Calculated properties

Q: What does r2SCAN meta-GGA give for Na4CoO4F (C2/m, No. 12)?
A: The magnetic moment is 0.00 μB/formula unit.

Q: What does r²SCAN+U give for AgTiO2 (Cmc2_1, No. 36)?
A: The magnetic moment per formula unit is 0.00 μB.

Task: estimate the r2SCAN meta-GGA result for Li3Nb3TeO12 (R3, No. 146).
Answer: total magnetic moment 0.00 μB per formula unit

Q: What does r²SCAN+U give for Y2NiF8 (C2/m, No. 12) (remark: the magnetic order is undecided)?
A: The magnetic moment is 0.00 μB/formula unit.